Calculated properties

1. Bi2Sb2P3Br3 (Cm): PBEsol conventional cell volume (Z = 2) 579.0 Å³
2. Ca2TiBiO6 (Fm-3m): PBEsol conventional cell volume 538.7 Å³, number of atoms in the cell 40
3. HfTaC2 (P-4m2): r2SCAN+rVV10 conventional cell volume 58.98 Å³, number of formula units Z 1
4. Mg3HgO4 (P3m1): rMS-RPBEl conventional cell volume 108.7 Å³, number of formula units Z 1, volume per atom 13.59 Å³
5. Ba5Ga4Se10 (Fmm2): r2SCAN+rVV10 conventional cell volume (76 atoms) 2151 Å³
6. Au: revPBE conventional cell volume 73.40 Å³, number of atoms in the cell 4
7. MnOF (Pmn2_1): r2SCAN+rVV10 conventional cell volume 64.50 Å³, number of formula units Z 2
8. KAgBi2S4 (R-3m): r2SCAN conventional cell volume (hexagonal axes) 592.1 Å³, number of formula units Z 3